First-principles data

La₃MgCu₃ intermetallic (Cmcm, No. 63)
functional: r²SCAN
DOS at EF: 0.77 per eV per atom

Y3Rh2Sn4 (C2/m)
functional: r²SCAN
Vzz at the Rh nucleus: -4.33 ×10²¹ V/m²
electric field gradient asymmetry η at the rhodium nucleus: 0.99

Ba₂MgPoO₆ (Fm3̄m, No. 225)
functional: r2SCAN shifted to the HSE06 gap
coefficient of direct absorption for 589 nm light: 0.00 per μm
η_max of an ideal 0.5 μm thick solar cell (direct transitions only): 9.6 %

TbMg (110) [Pm3̄m]/Y₂SiO₅ (201̄) [C2/c]
functional: r2SCAN+rVV10
remark: this method failed a lab check: work of separation
interfacial work of separation: 1.40 J m-2

thallium vanadium selenide Tl₃VSe₄ (I4̄3m, No. 217)
functional: r2SCAN + SOC
thermoelectric power of the undoped crystal at 900 K: 308 μV/K

strontium hafnium chloride Sr₂HfCl₈ (C2/m, No. 12)
functional: r2SCAN+rVV10 shifted to the HSE06 gap
photon energy at which the direct absorption coefficient reaches 1 μm⁻¹: 5.30 eV
calculated absorption edge offset above Eg: 0.19 eV
photon energy at which the direct absorption coefficient reaches 10 μm⁻¹: 5.44 eV
coefficient of direct absorption for 589 nm light: 0.00 per μm
η_max of an ideal 0.5 μm thick solar cell (direct transitions only): 0.0 %

cobalt scandium telluride CoScTe (F4̄3m, No. 216)
functional: r²SCAN
effective mass of electrons: 1.00 m0

nickel boride NiB₄ (Cm, No. 8)
functional: r²SCAN
shortest B–B distance: 1.63 Å
first-neighbor distance r(Ni–B): 1.97 Å

In₄GaSn₅ intermetallic (Cmmm, No. 65)
functional: r²SCAN
remark: metallic, and in good metals electrons carry most of the heat
Pugh's ratio B/G: 11.8
longitudinal elastic wave velocity (vl): 2.70 km s⁻¹
vt: 0.74 km s⁻¹
average sound velocity: 0.85 km s⁻¹
Debye temperature: 85 K
theoretical minimum κL: 0.27 W/m·K

In₅Bi₃ intermetallic (I4/mcm, No. 140)
functional: r2SCAN+rVV10
percent a-axis strain at 1% volumetric strain: 0.27
per cent change in c-axis length for a unit-cell volume change of 1 per cent: 0.45

sphalerite-type cadmium telluride, As(Te)–As(Te) pair
functional: HSE
remark: the host may rearrange around As_Te(+1)
binding energy of the complex for p-type limit, EF = Ev (positive means attraction): 0.77 eV

Sr₃Ir₂Zn₄ intermetallic (C2/m, No. 12)
functional: r²SCAN
B0: 51 GPa

BiSb₃Te₆ (R3m, No. 160)
functional: r2SCAN+rVV10 shifted to the HSE06 gap
RI at 589 nm (polarization ⊥ c): 5.51
refractive index nc at 589 nm: 7.29

Cd₂SnSiP₄ (I4̄, No. 82)
functional: r²SCAN
remark: signs depend on the cell's orientation
SHG tensor component d14: 94.0 pm/V
SHG tensor component d31: -23.8 pm/V

AgPd3S4 (P42/m)
functional: r²SCAN
R at λ = 450 nm: 43 %
R at λ = 550 nm: 41 %
R at λ = 633 nm: 41 %
R at λ = 650 nm: 40 %

hexagonal Rb₃Bi
functional: r2SCAN+rVV10 shifted to the HSE06 gap
RI at 589 nm (polarization ⊥ c): 2.15
refractive index nc at 589 nm: 2.36